Computed values

When pyrochlore Yb2Ti2O7 is calculated with vdW-DF3-opt2, the total magnetic moment is 2.00 μB/formula unit.
We ran r²SCAN+rVV10 on C8H4Cu2IN5 in No. 15 and found that its total magnetic moment is 0.00 μB/formula unit.